DFT results

According to r2SCAN with HSE06 band edges, vanadium on the tin site in Mg<sub>2</sub>SnGeP<sub>4</sub> (space group I-4) (in the growth limit that most favours this defect) has an E<sub>form</sub> at the VBM (q = +1) of 1.32 eV, an E<sub>form</sub> at the VBM (q = 0) of 1.69 eV, an E<sub>form</sub> at the VBM (q = -1) of 2.83 eV, an E<sub>form</sub> at the VBM (q = -2) of 5.26 eV and an E<sub>form</sub> at the VBM (q = -3) of 8.21 eV.
According to r2SCAN, AuPO<sub>4</sub> (gold(III) phosphate) (space group C2/c) has a hull distance of 0.0 meV per atom, a crystal binding energy relative to isolated atoms of 4.46 eV/atom, a crystallographic density D<sub>x</sub> of 5.70 g/cm³ and an E<sub>form</sub> (SOC) of -1.451 eV/atom.